r²SCAN predicts that MgK2H4 in I4/mmm has an electron Fröhlich parameter αe of 1.53, a binding energy of the electron polaron of 178 meV, a polaronic electron mass of 0.64 m0 and an average longitudinal optical (LO) phonon energy of 114 meV.
HSE06 predicts that Ga3NP2 (100) in I-4m2 (t_film = 5.5 Å) has a calculated lowest direct bandgap of 1.263 eV.
r²SCAN predicts that Ni2Co3Pd2 in R3m (under biaxial strain of -1% in the (11-20) plane) has a DOS near EF (about ±0.2 eV) of 1.035 states/eV per atom, a spin polarisation of the electronic states near the Fermi level of -73.32 % and a maximum site-projected spin moment of 2.048 Bohr magnetons.
r2SCAN+rVV10 gives BiY4LaO10 in P-1 (non-spin-polarized) a cell volume per atom of 14.5 A^3/atom.
r2SCAN+rVV10 gives Sb2AsBi9 in P1 a lowest zone-center optical phonon frequency (negative if imaginary) of 29.91 cm⁻¹.
DD-RSH-CAM with spin-orbit coupling gives CdGe2O5 in P-1 a calculated bandgap of 5.07 eV.
r²SCAN gives Pt8Ho2B in Amm2 an E_form of -0.86 eV per atom.
r2SCAN+U gives MoCu3La4O12 in P21/m (remark: the magnetic order is undecided) a total magnetic moment per atom of 0.00 Bohr magnetons per atom.
Eliashberg theory (on r2SCAN's linear response, with PBEsol's spin-orbit correction) gives MoVHf in Imma (spin-orbit: if heavy) a superconducting transition temperature from isotropic Eliashberg theory of 1.5 K, an anisotropic Eliashberg Tc with the r2SCAN functional (incl. SOC correction, if any) of 1.7 K, an EPC constant λ of 0.51, a r2SCAN logarithmically averaged phonon energy ħω_log, with the spin-orbit coupling correction if any of 17.6 meV, a γ (r2SCAN, with SOC correction if any) of 12.51 mJ/(mol K²) and a clean-limit London penetration depth (r2SCAN, with any spin-orbit correction) of 62 nm.
r2SCAN+U predicts that Sr2FeAl3O8 in P21 (at 300 K) has a phonon frequency below which 50% of the heat is carried for a grain size of 100 nm of 57 cm⁻¹ and a phonon frequency below which 90% of the heat is carried for a grain size of 100 nm of 285 cm⁻¹.
r²SCAN gives InAu2Ba2 in C2/c a bulk modulus B0 of 40 GPa.
LDA gives NbSnS4 in C2/m a DOS near EF (about ±0.2 eV) of 0.427 states/eV per atom.
r²SCAN predicts that CaLa2Ru6P6 in Immm has a dNN(Ru–P) of 2.30 Å, a dNN(La–P) of 3.20 Å and a dNN(Ca–P) of 3.25 Å.
WC gives Ga2In2BN5 in I-4m2 a CBM effective mass of 0.12 m0.
GFN1-xTB (tight binding) gives ordered PbSe0.5Te0.5 in Pmm2 a lowest zone-center optical phonon frequency (negative if imaginary) of 15.78 cm⁻¹.
r2SCAN+rVV10 gives AgGe3Te4 in Pm an electronic density of states at the Fermi level N(EF) of 0.34 per eV per atom.